Simulation summary

1. LaBeSi (P-6m2): DFT-LDA magnetic moment per formula unit 0.00 μB
2. stannite-type Cu2CoSiS4: TPSS magnetic moment per formula unit 0.00 μB